Calculated properties

GeSiCSn [P-4m2] | HSE06 | volume of the conventional unit cell (8 atoms): 144.9 Å³ | volume per atom: 18.12 Å³
AlAsSSe3 [P1] | OFR2 | volume of the conventional unit cell: 154.9 Å³ | number of atoms in the cell: 6
CaTaNi6 [P4/mmm] | N12 | volume of the unit cell (8 atoms): 101.7 Å³
GaBP2 [P3m1] | PBEsol | cell volume: 124.6 Å³ | number of formula units Z: 2
ZrPd2Sb [P63/mmc] | MS-B86bl | unit-cell volume: 148.2 Å³ | number of formula units Z: 2
ZrNb2Al [P4/mmm] | optB88-vdW | unit-cell volume (Z = 1): 74.91 Å³ | volume per atom: 18.73 Å³
CoPd2Ni [P4/mmm] | LDA | volume of the conventional unit cell (4 atoms): 49.18 Å³
alpha-tin [Fd-3m] | r2SCAN | unit-cell volume: 283.2 Å³ | number of atoms in the cell: 8
HfSiC2 [P63mc] | PBE | volume of the unit cell: 106.7 Å³ | number of atoms in the cell: 8
Ba2Ir2CoRhB4 [C222] | r2SCAN | conventional cell volume (Z = 2): 341.1 Å³
L21 TiCo2Sn | PET-OMat-S (machine-learned potential) | unit cell volume (Z = 4): 225.3 Å³
SrAs [P63/mmc] | r2SCAN | unit cell volume: 247.9 Å³ | number of formula units Z: 4 | volume per atom: 30.99 Å³